First-principles data

LiMo6Cl13 in P-1
functional: r2SCAN+U
K/μ: 1.60
longitudinal sound velocity: 2.07 km s⁻¹
shear wave velocity: 1.21 km s⁻¹
mean acoustic wave velocity: 1.34 km s⁻¹
Debye temperature TD: 134 K
theoretical minimum κL: 0.28 W/mK

Nb4WRh in P2/m
functional: r²SCAN
remark: metallic, and in good metals electrons carry most of the heat
K/μ: 3.47
longitudinal sound velocity: 5.26 km s⁻¹
shear wave velocity: 2.40 km s⁻¹
mean acoustic wave velocity: 2.70 km s⁻¹
Debye temperature TD: 314 K
theoretical minimum κL: 0.85 W/mK